First-principles data

| compound | symmetry | functional | result |
|---|---|---|---|
| ZrNb2 | P-3m1 | r2SCAN+rVV10 | formation energy 0.07 eV/atom |
| BaCuPu₂N₄ | Cmcm, no. 63 | r²SCAN | sizes of spin moments (with spin-orbit coupling, Cu) 0.18 μB; sizes of spin moments (with spin-orbit coupling, Pu) 3.27 μB; sizes of spin moments (with spin-orbit coupling, N) 0.21 μB; net spin moment (with spin-orbit coupling) 6.70 μB per formula unit |
| La₄RuSe₃ | P2/c, no. 13 | r2SCAN+rVV10 | electrons per atom (filled shells, Se 4p) 4.5; band centre from the Fermi level (filled shells, Se 4p) -4.06 eV |
| RbSiHSe₃ | C2/m, no. 12 | HSE | calculated least direct gap 2.73 eV; calculated band gap with spin-orbit coupling 2.68 eV |